Simulation summary

Compound, Space group, Case, Theory, Isotropic aggregate VS [km/s], Debye characteristic temperature from elastic data [K]
cubic C₄TaZr₃, Pm-3m, -, DFT (PBEsol), 4.725, 674.9
trigonal ordered Ge₀.₂₅Si₀.₇₅, P3m1, uniaxial [0001] strain of -0.5%, DFT (PBEsol), 4.312, 519.3
orthorhombic Hf₂NbZn₆Zr₃, Cmm2, -, SevenNet-0 (machine-learned potential), 1.228, 156.9
Nb3VFe4Sb4, P-43m, -, PET-OMAD-S (machine-learned potential), 2.755, 360.0
tetragonal ordered AlP₀.₅As₀.₅, P-4m2, "(001) biaxial strain, ε = +1.5%", DFT (PBEsol), 3.744, 442.8
trigonal ordered Sc₀.₅Ga₀.₅N, P3m1, "(0001) biaxial strain, ε = -2%", DFT (PBEsol), 3.462, 499.1
orthorhombic HfO₄Sn, Cmmm, -, DFT (PBEsol), 3.440, 495.4
cubic ordered Zn₀.₇₅Cd₀.₂₅Te, P-43m, -, DFT (PBEsol), 1.893, 204.1
tetragonal Al₃As₂Sb, I-4m2, -, DFT (PBEsol), 2.989, 338.9
Zn2SSe, P-4m2, +4.5% biaxial strain in the (001) plane, DFT (PBEsol), 2.527, 302.8
tetragonal ordered Ga₀.₅Al₀.₅N, I-42d, -, DFT (PBEsol), 4.868, 726.0
famatinite-type In₀.₂₅Ga₀.₇₅P, -, -, DFT (PBEsol), 3.264, 389.4